Computed values

MgMo2O4 in Fd-3m, start: r²SCAN | G₀W₀@r2SCAN | band gap by G0W0 from r2SCAN: 2.29 eV | least direct gap within one spin by G0W0 from r2SCAN: 2.29 eV | splitting of the conduction edge between the spins by G0W0 from r2SCAN: 0.00 eV | splitting of the valence edge between the spins by G0W0 from r2SCAN: 0.00 eV
KMnS2 in C2/c, start: r²SCAN | G₀W₀@r2SCAN | band gap by G0W0 from r2SCAN: 1.80 eV | least direct gap within one spin by G0W0 from r2SCAN: 1.80 eV | splitting of the conduction edge between the spins by G0W0 from r2SCAN: 0.00 eV | splitting of the valence edge between the spins by G0W0 from r2SCAN: 0.00 eV